We ran r²SCAN on Cu₃Mg₂SbO₆ (space group R3̄c) and found that its m* of holes parallel to the (001) plane is 3.1 m0 and its hole mass parallel to the c-axis is 9.2 m0.